Compound & Symmetry & Functional & Result \\
\hline
Y3Ga3Ge2 & Cmcm & r2SCAN meta-GGA & energy above the ground-state hull 70 meV per atom; energy of cohesion 4.33 eV per atom; density of states at the Fermi energy 0.40 per eV per atom; bare electronic specific heat coefficient γ 7.52 mJ/(mol K²); D_calc 5.99 g/cm³ \\
K2Cu2Te5 & Cmcm & r²SCAN+rVV10 & energy above the ground-state hull 7 meV per atom; energy of cohesion 3.02 eV per atom; density of states at the Fermi energy 0.07 per eV per atom; bare electronic specific heat coefficient γ 1.53 mJ/(mol K²); D_calc 5.37 g/cm³; formation energy per atom including spin-orbit coupling -0.503 eV per atom \\
La2Cu3AgGa4 & P-4m2 & r2SCAN meta-GGA & energy above the ground-state hull 32 meV per atom; energy of cohesion 3.84 eV per atom; density of states at the Fermi energy 0.60 per eV per atom; bare electronic specific heat coefficient γ 14.2 mJ/(mol K²); D_calc 7.48 g/cm³ \\
Hf3RhGe3 & C2/m & r2SCAN meta-GGA & energy above the ground-state hull 34 meV per atom; energy of cohesion 5.93 eV per atom; density of states at the Fermi energy 0.39 per eV per atom; bare electronic specific heat coefficient γ 6.44 mJ/(mol K²); D_calc 11.58 g/cm³; formation energy per atom including spin-orbit coupling -0.762 eV per atom \\
LaPd4As2 & Cmmm & r2SCAN meta-GGA & energy above the ground-state hull 56 meV per atom; energy of cohesion 4.50 eV per atom; density of states at the Fermi energy 0.42 per eV per atom; bare electronic specific heat coefficient γ 6.93 mJ/(mol K²); D_calc 9.23 g/cm³ \\
Mo5GeB2 & I4/mcm & r2SCAN meta-GGA & energy above the ground-state hull 27 meV per atom; energy of cohesion 5.87 eV per atom; density of states at the Fermi energy 0.60 per eV per atom; bare electronic specific heat coefficient γ 11.36 mJ/(mol K²); D_calc 9.27 g/cm³ \\
NiRh4Zn2Sn & P4/mmm & r2SCAN meta-GGA & energy above the ground-state hull 42 meV per atom; energy of cohesion 4.44 eV per atom; density of states at the Fermi energy 0.24 per eV per atom; bare electronic specific heat coefficient γ 4.40 mJ/(mol K²); D_calc 10.75 g/cm³; formation energy per atom including spin-orbit coupling -0.363 eV per atom \\
La4Pd12Ge & Im-3m & r2SCAN meta-GGA & energy above the ground-state hull 0.0 meV per atom; energy of cohesion 4.90 eV per atom; density of states at the Fermi energy 0.27 per eV per atom; bare electronic specific heat coefficient γ 10.7 mJ/(mol K²); D_calc 9.93 g/cm³ \\